DFT results

Ag3RhF8 (space group C222) / r²SCAN (remark: has imaginary modes; may be too low, without LO-TO splitting) / highest phonon frequency 566 cm-1
9R-BaRuO3 (space group R-3m) / r²SCAN (remark: has imaginary modes; may be too low, without LO-TO splitting) / highest phonon frequency 641 cm-1
Cu₂MgSiSe₃S (space group Cm, #8) / r²SCAN / highest phonon frequency 487 cm-1 / highest longitudinal phonon frequency at gamma 487 cm-1 / mean phonon frequency 197 cm-1 / Debye temperature of the mean phonon frequency 377 K / widest phonon gap 59 cm-1 / zero point energy 36.6 meV/atom
LaCuS₂ (space group P2₁/c, #14) / r²SCAN / highest phonon frequency 311 cm-1 / highest longitudinal phonon frequency at gamma 311 cm-1 / mean phonon frequency 170 cm-1 / Debye temperature of the mean phonon frequency 325 K / widest phonon gap 15 cm-1 / zero point energy 31.6 meV/atom